Simulation summary

formula  symmetry  case  theory  κ<sub>L</sub> [W/(m·K)]  isotope-pure lattice thermal conductivity (LTC) [W/(m·K)]  κ<sub>L</sub> at 100 nm grain size [W/(m·K)]  lattice component of thermal diffusivity [mm²/s]  constant-volume volumetric heat capacity ρc_v [MJ/(m³ K)]  mode-heat-capacity-weighted average anharmonic linewidth as a percentage of frequency
CuTiO3  P-1  at 300 K  r²SCAN  9.2  9.2  5.7  3.1  3.00  2.6